Calculated properties

## rock-salt tantalum carbide [Fm-3m]
PBEsol results
unit-cell volume: 87.75 Å³
number of atoms in the cell: 8

## Mo3S2SeTe3 [Cm]
PET-OMAD-S+D3(BJ) (machine-learned potential) results
cell volume V (18 atoms): 356.5 Å³